Calculated properties

According to mBEEF, tetragonal BaPdGaSi2 (space group No. 107) has a cell volume (10 atoms) of 204.4 Å³.

At the HSE03 level, Ta4Cr (space group R-3m) shows a unit-cell volume (hexagonal axes) of 251.5 Å³, a number of atoms in the cell of 15 and a volume per atom of 16.76 Å³.

At the DFT (r2SCAN) level, LiMgH2(BH4) (space group C2) shows a unit cell volume (Z = 2) of 161.6 Å³ and a volume per atom of 8.980 Å³.

According to PET-OMat-S (machine-learned potential), rhombohedral Ga5AlAs6 (space group No. 146) has a conventional cell volume (hexagonal axes) of 855.6 Å³ and a number of atoms in the cell of 36.

According to DFT (r2SCAN), MgO (space group Fm-3m) has a unit cell volume (Z = 4) of 73.82 Å³.

At the DFT (LDA) level, rhombohedral LaCu4P2 (space group No. 166) shows a cell volume (hexagonal axes) of 303.2 Å³ and a number of atoms in the cell of 21.

According to DFT (r2SCAN), tetragonal Sc3OsRuAu (space group No. 139) has a volume of the unit cell of 414.1 Å³ and a number of atoms in the cell of 24.

At the DFT (PBEsol) level, tetragonal BaPbTi2O6 (space group No. 107) (remark: doubtful: it relaxed to a cell whose proportions differ from the given one's by over 8%) shows a cell volume (20 atoms) of 255.7 Å³ and a volume per atom of 12.79 Å³.